Calculated properties

Calculations on amorphous Ge–Te–Se (35 at.% Ge, 29 at.% Te and 36 at.% Se) with r2SCAN+rVV10 (remark: a learned potential made the glass) yield a mass per unit volume of 4.84 g cm⁻³. With DFT-r2SCAN, we obtain for CaRhO6Br (P312, no. 149) (ε_biax = +1.2% in the (0001) plane) a calculated minimum vertical band gap of 0.958 eV. With DFT-r2SCAN, we obtain for Zr2CO (R-3m, no. 166) an unscreened free-carrier plasma energy ħω_p of 5.86 eV, a smallest principal value of unscreened ħω_p of 3.50 eV, a lowest plasmon energy of 9.37 eV, a localized surface plasmon resonance quality factor −ε_1/ε_2 at 633 nm of 0.32, a solar absorptance at zero transmittance of 33 % and a light transmittance τ_v of a 10 nm layer of 40 %. With DFT-r2SCAN, we obtain for Ca2AuIn7 (P-4m2) a N(E_F) with SOC of 0.20 per eV per atom.